DFT-r2SCAN run on Co2VIn (Fm-3m) finished: bulk modulus = 173 GPa
DFT-r2SCAN run on monoclinic Bi3AsSe3 (No. 11) finished: shear modulus = 12 GPa, Young's modulus = 30 GPa
DFT-r2SCAN run on tetragonal MgZr2Ga9 intermetallic (No. 123) finished: quadrupole coupling size (Zr) = 0.859 MHz, highest NQR line (Zr) = 0.258 MHz
DFT-r2SCAN run on (110)-oriented double perovskite CdBa2TeO6 surface, 5.9 Å thick film finished: surface electron affinity = 4.31 eV
r²SCAN with spin–orbit coupling run on monoclinic TlLuBeF6 (thallium lutetium beryllium fluoride) (No. 11) finished: valence spin splitting = 0.00 meV, valence spin splitting coefficient α = 0.00 eV Å, conduction spin splitting = 0.00 meV, conduction spin splitting coefficient α = 0.00 eV Å
PBEsol with spin–orbit coupling run on Zr5Sn3N (P63/mcm) finished: superconducting temperature at other mu star (0.10) = 0.37 K, superconducting temperature at other mu star (0.16) = 0.00 K
DFT-r2SCAN run on tetragonal ZnCeSbN (No. 129) finished: r2SCAN gap without the coupling = 0.12 eV
DFT-HSE06 run on glassy titanium-oxygen (33.3 at.% Ti and 66.7 at.% O), Br-on-O substitution (remark: this method failed its lab check; a learned potential made the glass; the carrier often lies away from the defect) finished: standard deviation over sites of the transition level above valence band (0/-1) = 0.12 eV, standard deviation over sites of the transition level above valence band (+1/-1) = 0.12 eV
DFT-r2SCAN run on trigonal LaScCu2Ga2 intermetallic (No. 164) finished: interband ε2 (0.5 eV) = 33, interband ε2 (0.75 eV) = 41, interband ε2 (1 eV) = 34, interband ε2 (1.25 eV) = 20, interband ε2 (1.5 eV) = 19, interband ε2 (2 eV) = 16
WC run on tetragonal CaSc4Zn5 intermetallic (No. 123) finished: density of states within about 0.2 eV of the Fermi level = 0.838 states/eV per atom
DFT-r2SCAN run on KAuF4 (I4/mcm) finished: mean Bader charge (K) = 0.92 e, mean Bader charge (Au) = 1.55 e, mean Bader charge (F) = -0.62 e
r²SCAN+rVV10 run on orthorhombic SnGe2Se2S (No. 36) finished: electron density of states mass = 1.9 m_e, effective density of conduction states at 300 K = 6.8e+19 per cm³, distance to the next conduction band = 0.70 eV, hole mass = 0.78 m_e, hole density of states mass = 0.81 m_e, effective density of valence states at 300 K = 1.8e+19 per cm³